DFT results

Compound	Symmetry	Method	Calculated GLLB-SC band gap [eV]
BiInTe	Pnma	GLLB-SC	0.92